crystal; symmetry; system; functional; result
Sr3LaBi3; C2; -; AMSET without the carriers' screening of phonons (r²SCAN's bands fitted to HSE06's, with spin-orbit coupling); "mobility of electrons at 600 K by AMSET 4 cm²/(V s); peak power factor with electrons at 600 K by AMSET 7.2 μW/(cm K²); Seebeck coefficient with 10¹⁹ electrons per cm³ at 600 K by AMSET -134 μV/K; peak figure of merit with electrons at 600 K for an assumed lattice 0.38; mobility of electrons at 600 K by AMSET along the second-best axis 2 cm²/(V s); rate at which polar phonons scatter electrons in the pure crystal at 600 K 287.6 per ps"
RaPo; Fm-3m; temperature: 600, carriers: electrons, doping: 19; AMSET, without screening, in r²SCAN with spin-orbit coupling; "mobility of electrons at 600 K by AMSET 15 cm²/(V s); Seebeck coefficient with 10¹⁹ electrons per cm³ at 600 K by AMSET -391 μV/K; peak power factor with electrons at 600 K by AMSET 10.8 μW/(cm K²)"